| formula | space group | method | L* | CIELAB a* | yellowness (b*) | CIELAB chroma |
|---|---|---|---|---|---|---|
| HfAu3Al | Pm-3m, #221 | r²SCAN | 78 | 2 | 16 | 16 |
| CaLaNi6Pd2B2 | P6/mmm, #191 | r²SCAN | 78 | 2 | 3 | 4 |
| CaY2Pt2 | P4/mbm, #127 | r²SCAN | 76 | 5 | 9 | 10 |
| Y4Cu3Bi8 | P-4m2 | r2SCAN+rVV10 | 76 | 2 | -3 | 3 |
| La2RhCu3 | Pmm2 | r²SCAN | 79 | 0.00 | 3 | 3 |
| Sc4Ni3Cu2 | C2/m, #12 | r²SCAN | 76 | 0.00 | 3 | 3 |
| Ca2GaGe | P21/m | r²SCAN | 73 | -1 | 2 | 2 |
| Sr2Ni3CuSi2 | P3m1, #156 | r²SCAN | 75 | 2 | 3 | 3 |
| SrHg | Pm-3m, #221 | r²SCAN | 85 | 0.00 | 6 | 6 |
| LaIrGa6 | P4/mmm, #123 | r²SCAN | 78 | 3 | 0.00 | 3 |
| Ca3Au8Si3 | C2/m, #12 | r²SCAN | 81 | -1 | 5 | 5 |
| Mg2Ir5InB2 | P4/mbm, #127 | r²SCAN | 74 | -2 | 1 | 2 |
| Ca2ScZn3 | Cmmm, #65 | r²SCAN | 75 | 3 | -3 | 4 |
| Ca2Au3Ga2 | Cmcm, #63 | r²SCAN | 79 | 1 | 3 | 3 |
| HgPtO2 | R-3m, #166 | r²SCAN | 63 | 4 | 11 | 12 |
| YRh6Zn5 | Immm, #71 | r²SCAN | 77 | 1 | 2 | 3 |
| Mg6PtAu2 | P-62m | r²SCAN | 90 | 0.00 | 2 | 2 |
| Ag3Au2Zn | Cmmm | r²SCAN | 92 | 2 | 11 | 11 |
| Sr2PdCuIn4 | Amm2 | r²SCAN | 78 | -1 | -1 | 1 |
| NiZn2Si2 | C2/m, #12 | r²SCAN | 81 | -2 | -1 | 2 |
| YSc2HfP4 | P2/m, #10 | r²SCAN | 68 | -3 | -2 | 4 |
| Au4GaBi2Sb | P2/m, #10 | r²SCAN | 91 | 2 | -1 | 2 |
| ScAg6Zn5 | Cmmm, #65 | r²SCAN | 87 | 1 | 2 | 2 |
| Mg3RhGa | Pmmn | r²SCAN | 80 | -1 | 0.00 | 1 |